Computed values

Calculations on tetragonal ReGaSi (space group #129) (at 600 K) with r²SCAN yield a frequency below which phonons contribute 50% of κL in 100 nm grains of 124 cm-1 and a frequency below which phonons contribute 90% of κL in 100 nm grains of 208 cm-1.